Crystal & Symmetry & Functional & Remark & Result \\
\hline
Eu$_2$Zn$_7$Al & P$\bar{4}$m2, tetragonal & r²SCAN & - & volume of the unit cell (Z = 1) 191.6 Å³; volume per atom 19.16 Å³ \\
SrTl$_3$ & Pm$\bar{3}$m, cubic & r2SCAN+SOC & - & volume of the unit cell (Z = 1) 120.3 Å³ \\
KHF2 & Pnnm & r²SCAN & - & volume of the unit cell (8 atoms) 128.6 Å³ \\
AgScSe2 & P212121 & r2SCAN+rVV10 & - & volume of the unit cell (Z = 4) 351.0 Å³ \\
GdAuIn & P-62m & r²SCAN & - & volume of the unit cell 209.5 Å³; number of formula units Z 3; volume per atom 23.28 Å³ \\
PbPdTe & P2$_1$3, cubic & r2SCAN+rVV10 & - & volume of the unit cell 295.3 Å³; number of formula units Z 4 \\
BaSnO$_2$S & P4/mmm, tetragonal & MACE-MPA-0 (machine-learned potential) & - & volume of the unit cell 92.78 Å³; number of atoms in the cell 5 \\
C$_{32}$H$_{26}$N$_2$O$_2$S$_4$ & P$\bar{1}$, triclinic & r2SCAN+rVV10 & - & volume of the unit cell 660.0 Å³; number of atoms in the cell 66 \\
Fe$_2$MoAl & Fm$\bar{3}$m, cubic & r²SCAN & - & volume of the unit cell (Z = 4) 207.5 Å³ \\
Sc$_4$S & R$\bar{3}$m, rhombohedral & GGA-PBEsol & - & volume of the unit cell (hexagonal axes, Z = 3) 327.8 Å³ \\
BeCd$_4$Se$_3$Te$_2$ & Imm2, orthorhombic & LDA & - & volume of the unit cell 543.6 Å³; number of formula units Z 2; volume per atom 27.18 Å³ \\
Na4BaS2I2 & P4/mmm & PET-MAD-S 1.6 (machine-learned potential) & - & volume of the unit cell 309.0 Å³; number of formula units Z 1; volume per atom 34.33 Å³ \\
ordered Sr$_{0.8}$Ca$_{0.2}$S & I4/mmm, tetragonal & PET-OMAD-S (machine-learned potential) & - & volume of the unit cell (20 atoms) 515.9 Å³; volume per atom 25.80 Å³ \\
ScGe2SbTe5 & P3m1 & rVV10 & - & volume of the unit cell (Z = 1) 274.6 Å³ \\
Au$_2$Ag$_4$In$_3$Sn & Amm2, orthorhombic & r²SCAN & - & volume of the unit cell (20 atoms) 403.7 Å³ \\
In$_2$Ga$_2$Sb$_3$P & R3m, rhombohedral & GGA-PBE & - & volume of the unit cell (hexagonal axes) 741.4 Å³; number of atoms in the cell 24 \\
Ga$_5$P$_4$As & I$\bar{4}$m2, tetragonal & GGA-PBE & - & volume of the unit cell 427.0 Å³; number of formula units Z 2 \\
Ga$_2$InB$_2$P$_5$ & Cm, monoclinic & GGA-PBEsol & - & volume of the unit cell 341.6 Å³; number of formula units Z 2 \\
MgMn$_2$Au$_3$ & P4/mmm, tetragonal & HSE & not the ground state & volume of the unit cell (Z = 1) 104.2 Å³ \\
IrO2 & P42/mnm & r²SCAN & - & volume of the unit cell 63.66 Å³; number of formula units Z 2 \\
CaMg$_2$Ni$_7$B$_2$ & R$\bar{3}$m, rhombohedral & r²SCAN & - & volume of the unit cell (hexagonal axes, 36 atoms) 435.6 Å³; volume per atom 12.10 Å³ \\
Cd$_2$ZnO$_3$ & Imm2, orthorhombic & HSE & - & volume of the unit cell 176.4 Å³; number of formula units Z 2 \\
FeB-type YPt & - & B3LYP & - & volume of the unit cell 183.4 Å³; number of formula units Z 4 \\
Ti$_6$PdPt & Pm$\bar{3}$, cubic & r2SCAN+D3(BJ)-ATM & - & volume of the unit cell (Z = 1) 126.1 Å³ \\
Nb$_2$SnS$_2$Se$_4$ & P3m1, trigonal & HSE06+D3(BJ) & - & volume of the unit cell 186.0 Å³; number of formula units Z 1 \\
CdIn$_4$Bi$_4$S & R3m, rhombohedral & r2SCAN+rVV10 & - & volume of the unit cell (hexagonal axes) 1059 Å³; number of formula units Z 3 \\
ZnBe$_3$Se$_4$ & Pmn2$_1$, orthorhombic & r2SCAN+rVV10 & - & volume of the unit cell 292.8 Å³; number of atoms in the cell 16; volume per atom 18.30 Å³ \\
Cs2Ga2As2O & C2/m & r2SCAN+rVV10 & - & volume of the unit cell (Z = 2) 363.6 Å³; volume per atom 25.97 Å³ \\
Au2SnSb & R-3m & r²SCAN & - & volume of the unit cell (hexagonal axes) 277.0 Å³; number of formula units Z 3 \\
BaSrIrZn6 & P3m1 & r²SCAN & - & volume of the unit cell (Z = 1) 188.1 Å³ \\
Hf3MoC4 & Pm-3m & r²SCAN & - & volume of the unit cell (8 atoms) 94.65 Å³ \\
Pb$_2$SnS$_3$ & Pmmn, orthorhombic & SOGGA & - & volume of the unit cell 295.1 Å³; number of atoms in the cell 12 \\